First-principles data

r²SCAN predicts that CaAg2TiS4 (I-42m) has a largest clamped film e31f of 0.90 C/m² and a largest harvesting figure of 7.8 GPa. r²SCAN+rVV10 and r²SCAN gives NaGaCl4 (P212121) a largest clamped film e31f of 0.12 C/m² and a largest harvesting figure of 0.28 GPa.